Calculated properties

compound  space group  theory  remark  result
V2CP MAX phase  -  DFT (r2SCAN)  metallic, and in good metals electrons carry most of the heat  electron thermal conductivity ke at 300 K (WF law) 38 W/(m K); bulk modulus divided by modulus of rigidity 1.45; vl 9.15 km/s; transverse sound velocity 5.48 km/s; Debye-averaged speed of sound 6.06 km/s; Debye temperature 811 K; minimum lattice thermal conductivity κ_min 2.3 W/(m K)
LaZnGa6  P4/mmm  DFT (r2SCAN)  metallic, and in good metals electrons carry most of the heat  electron thermal conductivity ke at 300 K (WF law) 44 W/(m K); bulk modulus divided by modulus of rigidity 2.48; vl 4.09 km/s; transverse sound velocity 2.10 km/s; Debye-averaged speed of sound 2.35 km/s; Debye temperature 260 K; minimum lattice thermal conductivity κ_min 0.64 W/(m K)
LaIr  Cmcm  DFT (r2SCAN)  metallic, and in good metals electrons carry most of the heat  electronic thermal conductivity at 300 K from the Wiedemann–Franz law (PBEsol) 23 W/(m K); bulk modulus divided by modulus of rigidity 4.01; vl 3.29 km/s; transverse sound velocity 1.42 km/s; Debye-averaged speed of sound 1.61 km/s; Debye temperature 166 K; minimum lattice thermal conductivity κ_min 0.41 W/(m K)